Calculated properties

| Formula | Symmetry | System | Method | Remark | Result |
|---|---|---|---|---|---|
| tetragonal lanthanum copper nitride La₂CuN₂ | I4/mmm | - | r2SCAN meta-GGA | - | electrons per atom (filled shells, La 5d) 1.7; band centre from the Fermi level (filled shells, La 5d) -2.91 eV; electrons per atom (filled shells, La 4f) 0.2; band centre from the Fermi level (filled shells, La 4f) -2.52 eV; electrons per atom (filled shells, Cu 3d) 9.4; band centre from the Fermi level (filled shells, Cu 3d) -3.97 eV |
| orthorhombic V₆W₅Ru intermetallic | Immm | - | r2SCAN meta-GGA | - | interband ε2 (3 eV) 23; interband ε2 (5 eV) 18 |
| monoclinic barium arsenide BaAs₃ | P2₁/c | (001) facet, film 8.5 angstroms in thickness | DFT-LDA | - | surface electron affinity 3.42 eV |
| monoclinic tantalum vanadium zinc nitride Ta₂V₄Zn₃N₃ | C2/c | - | r2SCAN meta-GGA | - | electrons per atom (filled shells, N 2p) 4.1; band centre from the Fermi level (filled shells, N 2p) -6.57 eV |
| AgBGeO4 | I-4 | - | HSE06+BSE | - | binding energy of the lowest direct exciton 0.802 eV; reflectance at 589 nm 8.814 %; refractive index at 589 nm 1.845 |
| V5Te8 | P-3m1 | - | r2SCAN+rVV10 | - | states at the Fermi level per eV per atom of its element (V 3d) 1.34; states at the Fermi level per eV per atom of its element (Te 5s) 0.012; states at the Fermi level per eV per atom of its element (Te 5p) 0.23 |
| tetragonal Ga₂GeTe | I4̄2d | negative charge carriers (e⁻) | HSE06 + SOC | - | highest power factor over relaxation time (with a coefficient of at least 100 microvolt per K, 300 K) 14 ×10¹⁰ W/(m K² s); highest power factor over relaxation time (with a coefficient of at least 100 microvolt per K, 600 K) 53 ×10¹⁰ W/(m K² s) |
| orthorhombic V₃Ir₂Pt₃ intermetallic | Immm | - | r2SCAN meta-GGA | - | resistivity times mean free path along worst axis 26.8 ×10⁻¹⁶ Ω m²; spin polarisation of current -7 % |
| rhombohedral calcium molybdenum oxide Ca₃MoO₆ | R3̄ | molybdenum-site tantalum (Ta(Mo)) (site 2 of 2), on 1 of 4 sublattice sites | vdW-DF2 | doubtful: it includes the strain energy of another functional's geometry | substitution energy -1.78 eV |
| monoclinic Mo₃CuAl₂ intermetallic | Pm | at the lattice parameters of Ti₃CuAl₂ | mBEEF | - | density of states within about 0.2 eV of the Fermi level 0.696 states/eV per atom |
| 3R-MoSeS | R3m | selenium-site fluorine (F(Se)) | r2SCAN+rVV10 with HSE06 band edges | - | zero phonon line (electron capture at charge +1) 0.72 eV; relaxation energy (electron capture at charge +1) 0.23 eV; mean phonon energy (electron capture at charge +1) 21 meV; lower bound on the Huang Rhys factor (electron capture at charge +1) 10.9; classical barrier to nonradiative capture (electron capture at charge +1) 0.25 eV; emission peak if radiative (electron capture at charge +1) 0.49 eV |
| monoclinic barium nickel antimonide BaNi₂Sb₂ | P2₁/m | - | r2SCAN meta-GGA | - | width of hyperbolic range 0.00 eV; mean interband ε2 from 800 to 2500 nm 24 |
| monoclinic VP₂O₆ | C2/c | - | r2SCAN+U | - | Neel temperature 27 K; mean field temperature 268 K; Curie Weiss temperature -267 K; magnon bandwidth 46 meV; fastest magnon speed 17 km/s; slowest magnon speed 2.3 km/s |
| Ti2Ni2SnSb | I-42d | - | r2SCAN meta-GGA | - | rms displacement along one axis at 0 K (Ti) 0.043 Å; rms displacement along one axis at 0 K (Ni) 0.041 Å; rms displacement along one axis at 0 K (Sn) 0.033 Å; rms displacement along one axis at 0 K (Sb) 0.033 Å |
| orthorhombic cobalt nickel germanide Co₂NiGe₂ | Pmma | - | r2SCAN meta-GGA | - | log moment slope with log volume 3.91; hydrostatic bulk modulus 190 GPa |
| Zn₀.₄₂Sn₀.₃₇In₀.₂₁O₁.₄₇₅ glass | - | - | r2SCAN+rVV10 | a learned potential made the glass | mean Born charge (In) 3.28 e; mean Born charge (O) -2.10 e; mean Born charge (Sn) 4.03 e; mean Born charge (Zn) 2.17 e |
| monoclinic Zn₂Al₃ intermetallic | C2/m | - | r2SCAN meta-GGA | - | width of hyperbolic range 0.00 eV; mean interband ε2 from 800 to 2500 nm 92 |
| CsCl(110) (Pm3̄m)/TlSe(110) (I4/mcm) interface | - | - | r2SCAN+rVV10 with HSE06 band edges | - | valence offset (film less substrate) -2.93 eV; conduction offset (film less substrate) 3.14 eV |
| columbite-type Nb₂MgO₆ | - | - | r2SCAN meta-GGA | - | hole mass (along c) 3.0 m_e; hole mass (along b) 4.8 m_e; hole mass (along a) 6.5 m_e |
| MnAs(101̄0) (P6₃/mmc) on top of Bi₂Al₄O₉(010) (Pbam) | - | - | r2SCAN+rVV10 | - | shortest distance across 2.87 Å; interface dipole 0.793 eV |
| cubic perovskite CsGeBr₃ | - | - | r2SCAN+rVV10 | - | formation energy -1.23 eV/atom |
| orthorhombic TiCu₂Ir intermetallic | Pmm2 | - | MS2 | doubtful: it includes the strain energy of another functional's geometry | formation energy -0.30 eV/atom |
| monoclinic C₉H₁₅GdO₁₂ | Cc | - | r2SCAN+rVV10 | - | mean Bader charge (Gd) 2.35 e; mean Bader charge (H) 0.53 e; mean Bader charge (C) 0.56 e; mean Bader charge (O) -1.28 e |
| orthorhombic tantalum silicide TaSi | Pnma | - | r2SCAN+SOC | - | volume 15.1 Å³/atom |